AlGa3O12Y4 (P-1, triclinic) / HSE / volume of the conventional unit cell 215.3 Å³ / number of formula units Z 1
spinel Cr2S4Zn (Fd-3m, cubic) / GGA-PBE / volume of the conventional unit cell (Z = 8) 1010 Å³
Al2Ge2NaNi2O12Sb (R3, rhombohedral) / r2SCAN+U / volume of the conventional unit cell (hexagonal axes) 580.8 Å³ / number of formula units Z 3
Sn4Cd5PbSe2Te8 (Amm2) / r²SCAN / volume of the conventional unit cell 1183 Å³ / number of formula units Z 2